DFT results

When D022 Ni3V is calculated with PET-OMat-S (machine-learned potential), the unit-cell volume is 89.33 Å³ and the number of formula units Z is 2.
We ran r²SCAN+rVV10 on InCdPbCl5 (C2/c, no. 15) and found that its volume of the unit cell (Z = 4) is 1000 Å³ and its volume per atom is 31.26 Å³.